First-principles data

## RbKInSb (P-6m2)
GGA-PBEsol results
cell volume V (8 atoms): 300.0 Å³

## SnSSe (Pc)
GGA-PBEsol results
cell volume (Z = 4): 349.9 Å³

## Hg2SSe (P-4m2, No. 115)
PET-MAD-S 1.6+D3(BJ) (machine-learned potential) results
volume of the conventional unit cell (4 atoms): 109.8 Å³

## Ga5InP3As3 (P31m, No. 157)
GGA-PBE results
unit cell volume (Z = 1): 277.3 Å³

## Hf2V5Ni3 (R-3m)
r²SCAN results
volume of the conventional unit cell (hexagonal axes): 846.6 Å³
number of formula units Z: 6

## MoWTa2Se8 (Pmm2, No. 25)
DFT-LDA results
unit cell volume (12 atoms): 243.6 Å³
volume per atom: 20.30 Å³

## Al5N4P (I-4m2, No. 119)
r²SCAN results
unit cell volume (Z = 2): 240.3 Å³

## Zr3MnPd4 (P4/mmm)
GGA-PBEsol results
volume of the conventional unit cell: 131.8 Å³
number of atoms in the cell: 8